MgBeSn2P4 (space group I-4), Sn on Mg's site, in the growth that favours it most | r²SCAN with HSE06 band edges (remark: further charges may be stable) | charge-state +2 formation energy (E_F at the VB maximum) -1.28 eV | charge-state +1 formation energy (E_F at the VB maximum) 0.20 eV | charge-state 0 formation energy (E_F at the VB maximum) 1.88 eV
GeSe2 (space group Fdd2), Br on Se's site, site 16b at 0.09 0.23 0.09, in the growth that favours it most | r²SCAN+rVV10 with HSE06 band edges | charge-state +1 formation energy (E_F at the VB maximum) -0.18 eV | charge-state 0 formation energy (E_F at the VB maximum) 1.12 eV | charge-state -1 formation energy (E_F at the VB maximum) 2.61 eV
TaOI2 (space group C2/m), C on O's site, in equilibrium with the phases into which the crystal would decompose | r²SCAN+rVV10 with HSE06 band edges | charge-state -2 formation energy (E_F at the VB maximum) 7.55 eV
B-Ta2O5, O vacancy defect, at (0.11, 0.45, 0.97), Wyckoff 8f, defect E_form minimized over allowed chemical potentials | r²SCAN with HSE06 band edges (remark: further charges may be stable) | charge-state +2 formation energy (E_F at the VB maximum) -5.88 eV | charge-state +1 formation energy (E_F at the VB maximum) -2.04 eV | charge-state 0 formation energy (E_F at the VB maximum) 2.29 eV
stannite Cu2ZnSiS4 (space group I-42m), Zn vacancy, in the growth that favours it most | r²SCAN with HSE06 band edges (remark: further charges may be stable) | charge-state -1 formation energy (E_F at the VB maximum) 2.30 eV | charge-state -2 formation energy (E_F at the VB maximum) 2.69 eV
Sr4RhTaO8 (space group Cmmm, orthorhombic), Sr-site La, Wyckoff 4i, x = 0, y = 0.35, z = 0, growth conditions giving the defect its lowest formation energy | r²SCAN with HSE06 band edges | charge-state +1 formation energy (E_F at the VB maximum) -1.08 eV | charge-state 0 formation energy (E_F at the VB maximum) 1.89 eV | charge-state -1 formation energy (E_F at the VB maximum) 4.90 eV
monoclinic Li3BN2, Li vacancy defect, crystallographic site 4e at (0.25, 0.51, 0.12), synthesis conditions most favoring the defect | r²SCAN with HSE06 band edges (remark: further charges may be stable) | charge-state 0 formation energy (E_F at the VB maximum) 2.27 eV | charge-state -1 formation energy (E_F at the VB maximum) 3.18 eV
CaMgGe (space group Pnma, orthorhombic), interstitial H, growth conditions most conducive to defect formation | r²SCAN with HSE06 band edges | charge-state +1 formation energy (E_F at the VB maximum) 1.24 eV | charge-state 0 formation energy (E_F at the VB maximum) 0.87 eV | charge-state -1 formation energy (E_F at the VB maximum) 0.87 eV